DFT results

- Zn₃MgSe₃Te (Amm2): DFT-r2SCAN unit cell volume 401.2 Å³, number of formula units Z 2, volume per atom 25.07 Å³
- Mo₃Nb (R3̄m): DFT-PBEsol unit cell volume (hexagonal axes) 189.5 Å³, number of atoms in the cell 12, volume per atom 15.79 Å³
- HgAg₂GeSe₂Te₂ (Fmm2): DFT-r2SCAN unit cell volume (32 atoms) 942.1 Å³
- FeNi (Pm3̄m): PET-OMat-S (machine-learned potential) unit cell volume (Z = 1) 22.89 Å³, volume per atom 11.45 Å³